r²SCAN+rVV10 gives Sn₂NbCl₈ in C2/m, No. 12 a formation energy of -1.36 eV/atom. PBEsol gives a neutral Ca vacancy in Ca2LaGa6 in P-31m (54-atom cell, from the pure elements) an E_f of 3.26 eV. r²SCAN gives SrTh(CN₂)₃ in R3, No. 146 a principal EFG component Vzz at the Sr site of -0.67 ×10²¹ V/m², an EFG asymmetry parameter η at the Sr site of 0.00, a Sr NQCC (absolute value) of 4.91 MHz, a highest nuclear quadrupole resonance frequency of strontium of 0.819 MHz, a principal EFG component Vzz at the Th site of -29.9 ×10²¹ V/m² and an EFG asymmetry parameter η at the Th site of 0.00. HSE06 gives LiSmCu₂P₂ in P3̄m1, No. 164 an undoped Seebeck coefficient at room temperature of -9 uV/K, an undoped Seebeck coefficient at 600 K of -14 uV/K and an undoped Seebeck coefficient at 900 K of -14 uV/K. HSE06+SOC gives electrons in the conduction band of Pt₂In₂O₇ in Fd3̄m, No. 227 a Seebeck coefficient at 900 K and a carrier concentration of 1e+18 cm⁻³ of -656 uV/K, a Seebeck coefficient at 900 K and a carrier concentration of 1e+19 cm⁻³ of -460 uV/K and a Seebeck coefficient at 900 K and a carrier concentration of 1e+20 cm⁻³ of -281 uV/K. r²SCAN gives Pb₃CdSe₃Te in R3m, No. 160 a hole effective mass (harmonic mean over directions) of 0.304 m₀. r²SCAN+rVV10 gives FrBiCdCl₆ in P312, No. 149 a normalized first moment of the occupied Cl 3p projected density of states about the VBM of -1.50 eV. As measured, TaGe1.5Si0.5 (alloy) has a band gap of 0 eV (metallic, no gap). HSE06 predicts that Ta2SiGe3 in C2 has a calculated band gap Eg of 0.00 eV. In experiments on LaAlO3 (perovskite, R-3c), the band gap is 5.6 eV. HSE06 gives cubic perovskite LaAlO₃ a calculated band gap Eg of 4.86 eV. r²SCAN+rVV10 gives W₃MoSe₈ in P6̄m2, No. 187 a lattice constant a of 3.301 Å, a lattice parameter c of 26.27 Å, a ρ of 8.567 g cm⁻³, a mean NN distance of 2.530 Å, a shortest Se–X distance (X in the first shell) of 2.527 Å and a longest Se–X distance (X = first-shell neighbor) of 2.531 Å. r²SCAN+rVV10 with HSE06 band edges predicts that a film of hexagonal cadmium sulfide (101̄0) on trigonal lanthanum oxide (011̄1) has a valence band offset (CdS relative to La₂O₃) of 0.719 eV and a conduction band offset (CdS relative to La₂O₃) of -2.36 eV. r²SCAN predicts that CaFe2O4-type SrIn₂O₄ has an elastic constant C44 of 70.6 GPa, an elastic constant C55 of 70.0 GPa and an elastic constant C66 of 62.5 GPa.